Calculated properties

| Crystal | Symmetry | System | Theory | Remark | Calculated energy gap [eV] |
|---|---|---|---|---|---|
| tetragonal IrCuY2 | P4/mmm, No. 123 | - | DFT (PBEsol) | - | 0.00 |
| monoclinic SnTi2NbS8 | C2, No. 5 | - | rVV10 | - | 0.00 |
| tetragonal In2Au6Cu | P4_2/mnm, No. 136 | - | DFT (r2SCAN) | - | 0.00 |
| tetragonal CrGeIrO6 | P4_2nm, No. 102 | - | hybrid DFT (HSE06) | - | 0.91 |
| triclinic Fe5NbP6O24 | P1, No. 1 | - | hybrid DFT (HSE06) | - | 2.24 |
| rhombohedral ordered Ga0.5Al0.5As0.5P0.5 | R3m, No. 160 | - | DD-r²SCANH with spin-orbit coupling | - | 2.02 |
| orthorhombic Hf2CoSrN4 | Cmcm, No. 63 | - | hybrid DFT (HSE06) | - | 1.12 |
| KCd2RhF8 | P2/m | - | hybrid DFT (HSE06) | - | 3.87 |
| orthorhombic Al2CoDy | Cmcm, No. 63 | - | PBEsol+DMFT | 4f levels left out | 0.00 |
| tetragonal CrHg2F2 | P4/mbm, No. 127 | - | hybrid DFT (HSE06) | - | 0.00 |
| tetragonal Zn4Ag3Ti | P4/mmm, No. 123 | - | DFT (r2SCAN) | - | 0.00 |
| Cd2As2Te | P2221 | - | hybrid DFT (HSE06) | - | 1.39 |
| tetragonal CdBaAsF | P4/nmm, No. 129 | uniaxial [001] strain of +0.75% | hybrid DFT (HSE06) | - | 1.72 |
| jarosite (KFe3S2O14H6) | - | - | hybrid DFT (HSE06) | - | 3.26 |
| orthorhombic IrOsBaB2 | Cccm, No. 66 | - | hybrid DFT (HSE06) | - | 0.00 |
| orthorhombic SnZn2CuCa | Fmm2, No. 42 | - | DFT (LDA) | - | 0.00 |